Calculated properties

crystal; space group; method; result
sodium dihydrogen phosphide; No. 15; r2SCAN meta-GGA; "electron mass (at 14° from the normal to the bc plane) 0.40 m_e; electron mass (along b) 0.51 m_e; electron mass (at 14° from c) 0.76 m_e"
KTl2PuF6; C2/m; r2SCAN meta-GGA; "electron mass (at 5° from the normal to the bc plane) 0.35 m_e; electron mass (along b) 0.78 m_e; electron mass (at 5° from c) 0.84 m_e"
C₆H₂₄Ba₂N₂NiO₂₄; No. 2; r2SCAN+U+rVV10; electron mass (at 2° from a) 16 m_e
Ca2H3Cl; P-3m1; r2SCAN meta-GGA; "electron mass (in the ab plane) 0.70 m_e; electron mass (along c) 0.54 m_e"
CsS₄SiTb; No. 19; r2SCAN+rVV10; "electron mass (along b) 0.85 m_e; electron mass (along a) 1.4 m_e"
AlHgInSe₄; No. 82; r2SCAN+rVV10; "electron mass (in the ab plane) 0.14 m_e; electron mass (along c) 0.26 m_e"
C10H6N2O4Se2; P21/c; r2SCAN+rVV10; "electron mass (along b) 2.1 m_e; electron mass (along c) 12 m_e"
Ga₂K₃O₁₂P₃; No. 33; r2SCAN meta-GGA; "electron mass (along c) 0.57 m_e; electron mass (along b) 0.57 m_e; electron mass (along a) 0.58 m_e"
BBr₂C₉Cl₅F₂N₂; No. 2; r2SCAN+rVV10; "electron mass (at 17° from b) 4.5 m_e; electron mass (at 18° from the normal to the bc plane) 15 m_e; electron mass (at 13° from the normal to the ab plane) 20 m_e"
orthorhombic dysprosium manganite; -; r2SCAN+U; "electron mass (along b) 0.70 m_e; electron mass (along a) 3.7 m_e; electron mass (along c) 4.0 m_e"
Ag₂AlF₅; No. 71; r2SCAN meta-GGA; "electron mass (along a) 0.52 m_e; electron mass (along b) 0.53 m_e; electron mass (along c) 0.74 m_e"
Mg₂O₈TeU; No. 65; r2SCAN meta-GGA; "electron mass (along b) 12 m_e; electron mass (along a) 27 m_e"